LaB₂C₄ (Cmmm, No. 65) by a learned potential, quasi-harmonic to first order, on a structure that the potential relaxed and DFT didn't -> linear thermal expansion coefficient α_c at room temperature calculated with a machine learning interatomic potential 11.6 10⁻⁶/K